Calculated properties

PBEsol+DMFT gives Co7Al (space group Fm-3m) a γel of 91.44 mJ/(mol K²).
PBEsol+DMFT gives Ru3Ir2Co5 (space group P3m1) a γel of 103.6 mJ/(mol K²).
PBEsol+DMFT gives HfV2Ga4 (space group I4/mmm, #139) a γel of 6.615 mJ/(mol K²).
PBEsol+DMFT gives VWCN (space group Pm) a γel of 1.044 mJ/(mol K²).
PBEsol+DMFT gives the (100) surface of MnAgZn (space group P4/nmm, #129) (4.2 Å thick film) (remark: doubtful: the cell's symmetry or starting geometry may have kept it from a lower structure) a γel of 19.752 mJ/(mol K²).
PBEsol+DMFT gives MoZn3Ga3 (space group R-3m, #166) a γel of 7.273 mJ/(mol K²).
PBEsol+DMFT predicts that BeCuS2 (space group P-4m2, #115) has a γel of 4.996 mJ/(mol K²).
PBEsol+DMFT predicts that Hf2Ti4NiSb (space group Pm, #6) (+1.6% equibiaxial strain in (100)) has a γel of 18.112 mJ/(mol K²).
PBEsol+DMFT gives ordered Ta0.5Nb0.5C (space group P-6m2, #187) (under 5 GPa) a γel of 1.718 mJ/(mol K²).
PBEsol+DMFT predicts that Mn2Fe3 (space group C2/m, #12) has a γel of 42.260 mJ/(mol K²).
PBEsol+DMFT predicts that ordered Ta0.5Nb0.5N (space group P-3m1, #164) has a γel of 1.308 mJ/(mol K²).
PBEsol+DMFT predicts that δ′-niobium(III) nitride (NbN) (space group P6_3/mmc, #194) has a γel of 1.058 mJ/(mol K²). When NbN (phase not stated) is measured, the Sommerfeld coefficient is 2.6 mJ/(mol K²) (low-temperature specific heat).
PBEsol+DMFT gives CaTaNb2O8 (space group Cm) a γel of 23.46 mJ/(mol K²).
PBEsol+DMFT gives Ti2Mn4Al3 (space group P-3m1, #164) a γel of 83.025 mJ/(mol K²).
PBEsol+DMFT predicts that Sc6ZrNb (space group Pmm2) has a γel of 27.632 mJ/(mol K²).
PBEsol+DMFT predicts that HfCoSi (space group P4/nmm, #129) has a γel of 6.669 mJ/(mol K²).
PBEsol+DMFT gives CoN (space group P63mc) a γel of 4.544 mJ/(mol K²).
PBEsol+DMFT gives V3Cr3Sb2 (space group R32) (at 20 GPa) a γel of 18.336 mJ/(mol K²).
PBEsol+DMFT predicts that TaMoNiAl9 (space group R3, #146) has a γel of 17.68 mJ/(mol K²).
PBEsol+DMFT predicts that RhCoInAl (space group F-43m, #216) has a γel of 8.048 mJ/(mol K²).
PBEsol+DMFT gives Mn3CoP4 (space group Pm, #6) a γel of 22.784 mJ/(mol K²).
PBEsol+DMFT predicts that Ca4FeNi2C5 (space group C2/m, #12) (remark: not the ground state) has a γel of 47.33 mJ/(mol K²).
PBEsol+DMFT predicts that hcp columbium (Nb) (space group P6_3/mmc, #194) has a γel of 3.788 mJ/(mol K²). Experiment gives Nb (bcc, Im-3m) a Sommerfeld coefficient of 7.79 mJ/(mol K²).
PBEsol+DMFT predicts that Ti2ZrC (space group P63/mmc) has a γel of 6.804 mJ/(mol K²).
PBEsol+DMFT gives TiAg2Al (space group Fm-3m, #225) (constrained to the TiCu2Al lattice) a γel of 5.520 mJ/(mol K²).
PBEsol+DMFT gives Mn3Ga (space group P63/mmc) (remark: not the ground state) a γel of 82.16 mJ/(mol K²). Experiment gives Mn3Ga (tetragonal DO22, I4/mmm) a Sommerfeld coefficient of 19 mJ/(mol K²) (polycrystal, fit below 5 K, low-temperature specific heat).
PBEsol+DMFT predicts that Pt2PdNi3 (space group P2/m, #10) (constrained to the Co2PdNi3 lattice) has a γel of 31.266 mJ/(mol K²).
PBEsol+DMFT gives the (110) surface of NbPd (space group P4/mmm) (5.9 Å film) a γel of 4.852 mJ/(mol K²).
PBEsol+DMFT gives ZrTaReMoS8 (space group Pmm2) a γel of 9.13 mJ/(mol K²).
PBEsol+DMFT predicts that the (100) surface of SrPdP (space group I4_1md, #109) (8.4 Å thick film) has a γel of 5.139 mJ/(mol K²).
PBEsol+DMFT predicts that Nb2MoS2Se4 (space group P3m1, #156) (+1.2% strain applied along the [11-20] axis) has a γel of 15.876 mJ/(mol K²).
PBEsol+DMFT predicts that the (110) surface of ZrNbRu2 (space group Fm-3m, #225) (6.7 Å thick film) has a γel of 7.316 mJ/(mol K²).